Calculated properties

HSEsol predicts that ordered Cs0.8Rb0.2Au in P4/m, no. 83 has a net magnetic moment of 0.00 μB per atom.